DFT results

compound  space group  system  theory  remark  result
ZnInF$_{3}$  Pm$\bar{3}$m, no. 221  -  DFT-r2SCAN  -  electron DOS mass m$_{de}$ 1.1 m₀; N$_{C}$ (300 K) 3e+19 cm^-3; energy separation to the next conduction band 3.65 eV; hole effective mass m$_{p}$* 1.6 m₀; m$_{dh}$* 3.6 m₀; N$_{V}$ (300 K) 1.7e+20 cm^-3
TiMn$_{6}$Al$_{5}$  Immm, no. 71  -  DFT-r2SCAN  -  μ_0M_s 1.24 T; spin polarization P at the Fermi energy -33 %
film of Pt (001) on In$_{2}$O$_{3}$ (110) (bixbyite type)  -  -  r2SCAN+rVV10 with HSE06 band edges  -  n-type barrier height 0.240 eV
skutterudite Co$_{2}$Ge$_{3}$S$_{3}$  R$\bar{3}$, no. 148  F-on-S substitution (FS), Wyckoff site 18f, x = 0.02, y = 0.84, z = 0.83, optimal growth conditions for forming this defect  r2SCAN with HSE06 band edges  further charges may be stable  formation energy (charge +1, Fermi level at VBM) 1.17 eV; formation energy (charge 0, Fermi level at VBM) 2.07 eV; formation energy (charge -1, Fermi level at VBM) 3.10 eV; formation energy (charge -3, Fermi level at VBM) 5.97 eV